Computed values

B₅Ga₂N₆P (R3m) / DFT (PBEsol) / cell volume (hexagonal axes, 42 atoms) 343.7 Å³
HgMgPd₂ (P4/mmm) / DFT (r2SCAN) / cell volume 66.24 Å³ / number of formula units Z 1
NaCaSnON (R3m) / r2SCAN+rVV10 / cell volume (hexagonal axes) 241.5 Å³ / number of formula units Z 3
Ag₂HgRaSb₂ (P2₁/m) / r2SCAN+rVV10 / cell volume (12 atoms) 338.8 Å³
Mo₁₅O₄₈TiY₁₆ (P-1) / DFT (r2SCAN) / cell volume (80 atoms) 968.0 Å³ / volume per atom 12.10 Å³
caesium cadmium triiodide (CsCdI₃) (C2/m) / hybrid DFT (HSE06) / cell volume (Z = 4) 1181 Å³ / volume per atom 59.04 Å³
Ge₃Pb₅ (Fmm2) / DFT (r2SCAN) / cell volume (32 atoms) 1093 Å³
Ba₂O₄Ta (I4/mmm) / TM / cell volume (14 atoms) 224.1 Å³
GeO₈SiSn₂ (Imm2) / DFT (PBEsol) / cell volume 250.3 Å³ / number of formula units Z 2 / volume per atom 10.43 Å³
LuEr2Mn2Si3 (Cmcm) / DFT (PBE) / cell volume (Z = 4) 592.0 Å³ / volume per atom 18.50 Å³
ScV2Ga4 (I4/mmm) / DFT (r2SCAN) / cell volume (Z = 2) 219.2 Å³
Mg₂P₂Se₆ (R-3) / r2SCAN+rVV10 / cell volume (hexagonal axes, Z = 3) 716.4 Å³ / volume per atom 23.88 Å³
ordered ZnSn₀.₅Ge₀.₅As₂ (I-4) / PET-OMat-S (machine-learned potential) / cell volume 399.0 Å³ / number of atoms in the cell 16 / volume per atom 24.93 Å³
Ga₂NP (P3m1) / AM05 / cell volume 63.22 Å³ / number of atoms in the cell 4
nickel(II) hexafluorosilicate (NiSiF₆) (P4/mmm) / DFT-LDA / cell volume (8 atoms) 107.9 Å³
thallium hexachlorostannate (Tl₂SnCl₆) (Fm-3m) / DFT (PBEsol) / cell volume 960.1 Å³ / number of formula units Z 4